DFT results

When Co5IrPt6 (space group Immm) is calculated with r2SCAN + spin-orbit coupling, the spin-only magnetisation is 0.95 T.

When Na2PbNpS4 (space group No. 10) is calculated with r2SCAN, the zz component of the Pb electric-field-gradient tensor in its principal axis system is 4.12 ×10²¹ V/m² and the η_Q(Pb) is 0.06.

We ran r2SCAN+rVV10 on beta-Ti(H2PO4)(PO4) and found that its electron occupation of the 3d subshell per titanium atom is 1.9, its titanium 3d band centre (filled states only, valence band top at zero) is -3.95 eV, its electron occupation of the 1s subshell per hydrogen atom is 0.3, its hydrogen 1s band centre (filled states only, valence band top at zero) is -7.94 eV, its electron occupation of the 3p subshell per phosphorus atom is 1.1 and its phosphorus 3p band centre (filled states only, valence band top at zero) is -5.45 eV.

We ran PBEsol on CuAlF5 (space group Immm) and found that its formation energy is -2.57 eV atom⁻¹.

We ran r2SCAN on SrCrIrP2 (space group No. 119) and found that its nearest-neighbour Cr–P distance is 2.35 Å, its nearest-neighbour Ir–P distance is 2.35 Å and its nearest-neighbour Sr–P distance is 3.27 Å.

When the O_{i} defect in NaLi3SiO4 (space group No. 88) is calculated with HSE06, the donor level (+1/0) above E_v is 0.83 eV, the donor level (+1/0) below E_c is 5.64 eV, the acceptor level (0/-1) above E_v is 3.26 eV, the acceptor level (0/-1) below E_c is 3.21 eV, the double acceptor level (-1/-2) above E_v is 4.12 eV and the double acceptor level (-1/-2) below E_c is 2.36 eV.

When CrTa3(PO4)6 (space group No. 146) is calculated with r2SCAN+U, the G is 46.7 GPa, the Young's modulus E is 114 GPa, the Poisson ratio (ν) is 0.22, the density is 4.07 g cm⁻³, the hydrostatic bulk modulus is 65.7 GPa and the universal elastic anisotropy index is 1.4.

When Cr2MnSi (space group No. 71) is calculated with r2SCAN, the maximum ρλ over the transport axes is 39.5 ×10⁻¹⁶ Ω m².

We ran r2SCAN+rVV10 with HSE06 band edges on a RbCaF3(100)/SnSb2Te4(0001) junction and found that its band offset VBM(RbCaF3) − VBM(SnSb2Te4) is -3.59 eV and its band offset CBM(RbCaF3) − CBM(SnSb2Te4) is 4.91 eV.

We ran r2SCAN+rVV10 on Hf–Si–Ta–O glass (18.1 at.% Hf, 11.8 at.% Si, 3 at.% Ta and 67.2 at.% O) (remark: a learned potential made the glass) and found that its Cahill-Pohl minimum thermal conductivity at room temperature is 0.82 W m⁻¹ K⁻¹, its Cahill-Pohl minimum thermal conductivity at high temperature is 0.88 W m⁻¹ K⁻¹, its longitudinal speed of sound is 4.26 km s⁻¹ and its transverse speed of sound is 2.37 km s⁻¹.

We ran r2SCAN + spin-orbit coupling on RaLa2MnS5 (space group I4/mcm) and found that its anisotropy constant K is 0.071 MJ/m³ and its magnetic anisotropy energy (MAE) is 0.098 meV per magnetic atom.

We ran r2SCAN on CrRh2Te4 (space group C2/m) and found that its bulk modulus is 64 GPa.

When La2Ir4CuGe3 (space group No. 115) is calculated with r2SCAN, the stiffness matrix element C11 is 222 GPa, the stiffness matrix element C12 is 129 GPa, the stiffness matrix element C13 is 131 GPa, the stiffness matrix element C33 is 225 GPa, the stiffness matrix element C44 is 54.9 GPa and the stiffness matrix element C66 is 58.2 GPa.

We ran r2SCAN on KY(BH4)4 (space group No. 63) and found that its hull distance is 6 meV atom⁻¹, its E_coh per atom is 3.41 eV atom⁻¹ and its density is 1.24 g cm⁻³.

We ran r2SCAN on Ba2MgAu3Ge4 (space group No. 115) and found that its electron occupation of the 5p subshell per barium atom is 6.0, its occupied Ba 5p band center relative to the Fermi level is -13.38 eV, its electron occupation of the 5d subshell per gold atom is 9.6, its occupied Au 5d band center relative to the Fermi level is -4.89 eV, its electron occupation of the 4s subshell per germanium atom is 1.7 and its occupied Ge 4s band center relative to the Fermi level is -8.17 eV.

We ran r2SCAN on Nb2Mn3Co (space group P63/mmc) and found that its G is 95 GPa and its Young's modulus E is 235 GPa.

We ran r2SCAN on TiW3B4 (space group No. 25) and found that its unscreened intraband plasma energy is 5.40 eV, its smallest principal value of unscreened ħω_p is 4.80 eV, its α_s (opaque sample) is 39 %, its daylight transmission at 10 nm thickness is 23 %, its hyperbolic window width is 0.00 eV and its average interband dielectric loss factor ε″ over the 800–2500 nm band is 40.

When CrF3 (space group No. 62) is calculated with r2SCAN+U, the hole effective mass along b is 6.5 mₑ, the hole effective mass along a is 13 mₑ and the effective hole mass along the crystallographic c axis is 15 mₑ.

When MgHg3Se4 (space group No. 121) is calculated with r2SCAN + spin-orbit coupling (remark: The undoped crystal's own electrons and holes change the coefficient by 10 μV/K or more up to 10¹⁹ per cm³ at 600 K and up to 10²⁰ at 900 K, and the second set's often at heavier doping and lower temperature too. Those values, of which some even have their sign reversed, hang on the gap, and on giving electrons and holes the same relaxation time. r2SCAN usually makes a gap too narrow. HSE06 gives these bands a gap of 0.69 eV), the electrical conductivity per relaxation time σ/τ of the undoped material at room temperature is 0.013 ×10¹⁸ per Ω m s, the electrical conductivity per relaxation time σ/τ of the undoped material at 600 K is 0.31 ×10¹⁸ per Ω m s and the electrical conductivity per relaxation time σ/τ of the undoped material at 900 K is 1.1 ×10¹⁸ per Ω m s.

We ran r2SCAN on Ir3Au2In8 (space group No. 65) and found that its hyperbolic window width is 0.00 eV and its average interband dielectric loss factor ε″ over the 800–2500 nm band is 37.

We ran r2SCAN+U on K3PuO4(OH)2·2H2O (space group No. 14) and found that its average net Bader charge per K atom is 0.88 e, its average net Bader charge per Pu atom is 2.78 e, its average net Bader charge per O atom is -1.13 e and its average net Bader charge per H atom is 0.60 e.

We ran r2SCAN with HSE06 band edges on the F_{Se} defect in Sc2Se3 (space group No. 12) (4i, frac. coords. 0.26 0 0.75, growth conditions minimizing the defect's E_form) and found that its formation energy ΔE_f with the Fermi level at the center of the bandgap is 0.35 eV.

When Sc5As4Se (space group No. 71) is calculated with r2SCAN, the stiffness matrix element C44 is 51.2 GPa, the stiffness matrix element C55 is 84.8 GPa and the stiffness matrix element C66 is 51.5 GPa.

When AgP2O6 (space group No. 63) is calculated with r2SCAN, the net spin moment is 0.00 μB/atom.

We ran N12 on GaRhF6 (space group No. 148) (keeping the InRhF6 lattice) (remark: doubtful) and found that its mean high-frequency relative permittivity is 3.159 and its polarization-averaged long-wavelength refractive index is 1.777.

When NaBeCrSe3 (space group No. 63) is calculated with r2SCAN, the zz component of the Na electric-field-gradient tensor in its principal axis system is 0.177 ×10²¹ V/m², the η_Q(Na) is 0.04, the size of the Na NMR quadrupolar coupling C_Q is 0.446 MHz, the maximum sodium nuclear quadrupole resonance (NQR) frequency is 0.223 MHz, the zz component of the Be electric-field-gradient tensor in its principal axis system is 0.21 ×10²¹ V/m² and the η_Q(Be) is 0.98.

We ran r2SCAN shifted to the HSE06 gap + spin-orbit coupling on Bi2Ti2O7 (space group No. 46) and found that its refractive index in the long-wavelength limit is 2.45, its ε_∞ is 5.98, its 589 nm refractive index is 2.57, its optical birefringence (λ → ∞) is 0.020, its birefringence Δn at 589 nm is 0.027 and its Abbe value is 15.

We ran r2SCAN+rVV10 on Ir(110) on W2B(101), lattice match 2 and found that its interface separation energy is 7.38 J m⁻², its shortest nearest-neighbor distance across the interface is 2.09 Å and its contact potential V_c is 0.580 eV.

We ran r2SCAN on Heusler Ni2ZrGa (space group Fm-3m) and found that its lightness in the CIE L*a*b* color space is 73, its colour parameter a* is 6, its CIELAB b* is 1 and its C* (CIELAB color) is 6.

When NbMn4Ir (space group No. 216) is calculated with r2SCAN, the formation energy is -0.09 eV atom⁻¹.

When Ta5Mo4Cr (space group No. 123) is calculated with r2SCAN, the Cr local moment is 1.13 Bohr magnetons.

We ran GW (G0W0@r2SCAN) on Sr3CaBr8 (space group No. 139) (+3% axial strain along [001] at fixed cross-section) and found that its calculated bandgap energy is 6.05 eV.